Q: What does r²SCAN give for W₅Y₃₆SeO₇₂ in P1̄, no. 2?
A: The unit cell volume (114 atoms) is 1533 Å³ and the volume per atom is 13.45 Å³.